* Sr3MnGe5O14 (P321): r2SCAN calculated lowest unoccupied minus highest occupied band energy on the Brillouin-zone sampling grid (can exceed the band gap, 0 if smaller than 0.1 eV) 0.96 eV